| crystal | space group | functional | calculated excitation energy of the lowest bright exciton (using the G0W0 quasiparticle gap) [eV] |
|---|---|---|---|
| orthorhombic CrZnO$_4$ | Cmcm, orthorhombic | the Bethe-Salpeter equation (on r²SCAN's bands, from G0W0's gap) | 3.20 |